DFT results

formula  symmetry  method  remark  result
A15 Nb₃Pt  Pm3̄n  MS1  -  unit cell volume 136.3 Å³; number of atoms in the cell 8
NaBeP  P6̄m2  HSEsol  -  unit-cell volume (Z = 1) 51.30 Å³
rock-salt rubidium fluoride  -  r2SCAN  -  conventional cell volume 179.0 Å³; number of formula units Z 4
PdZnAl  F4̄3m  MACE-MPA-0 (machine-learned potential)  -  volume of the unit cell 210.5 Å³; number of atoms in the cell 12
rutile MgF2  P42/mnm  PBEsol+D3  -  unit cell volume 66.39 Å³; number of formula units Z 2
MnP-type ruthenium arsenide  -  PBEsol  -  unit cell volume (8 atoms) 119.6 Å³
Rb2Ag2HfS4  C222  PET-OMat-S (machine-learned potential)  -  conventional cell volume 514.0 Å³; number of formula units Z 2
MgZn3Hf4N8  C2  PBEsol  doubtful: it relaxed to a cell whose proportions differ from the given one's by over 8%  unit cell volume 429.2 Å³; number of formula units Z 2
calcium chloride iodide  P4/nmm  r2SCAN  -  volume of the unit cell 172.7 Å³; number of formula units Z 2
Ca₃MgAg₅La₃  Imm2  PBEsol  -  conventional cell volume (24 atoms) 621.4 Å³; volume per atom 25.89 Å³
Na4MnTe2Cl2  I4/mmm  SevenNet-l3i5 (machine-learned potential)  not the ground state  unit cell volume (Z = 2) 480.3 Å³
RbNaMn₂As₂  P4/nmm  r2SCAN  -  volume of the conventional unit cell 284.8 Å³; number of formula units Z 2; volume per atom 23.73 Å³
sodium fluoride  Cmmm  r2SCAN  -  volume of the unit cell (28 atoms) 355.3 Å³
RbLaHf2O6  P4/mmm  PBEsol  -  volume of the conventional unit cell (10 atoms) 137.0 Å³
Cu2CdSnS2TeSe  P1  PBEsol  -  unit cell volume (8 atoms) 187.9 Å³; volume per atom 23.49 Å³
Pd2Au6Sn  P42/mnm  r2SCAN  -  unit cell volume (18 atoms) 312.3 Å³; volume per atom 17.35 Å³
CuAu-I ordered In₀.₅Ga₀.₅As  P4̄m2  PBEsol  -  cell volume 101.9 Å³; number of atoms in the cell 4; volume per atom 25.48 Å³
Pt6AuCu5  Immm  PBEsol  -  cell volume V 329.7 Å³; number of atoms in the cell 24; volume per atom 13.74 Å³
NaHgSb  P6₃/mmc  PBE  -  unit cell volume 183.6 Å³; number of formula units Z 2; volume per atom 30.60 Å³
Cr5Cu  P2/m  HSE12  -  conventional cell volume 67.15 Å³; number of formula units Z 1
CaCuGeSe₃  P6̄  PBE  -  unit cell volume 144.0 Å³; number of formula units Z 1
HgBe₃S₂Te₂  P3m1  PBEsol  -  unit cell volume 332.5 Å³; number of atoms in the cell 16
Cu₂CdSiSe₄  I4̄2m  rSCAN  -  volume of the conventional unit cell 358.1 Å³; number of formula units Z 2; volume per atom 22.38 Å³
Cd2SbBr  I-42d  HSE06+D3  -  unit cell volume 531.4 Å³; number of atoms in the cell 16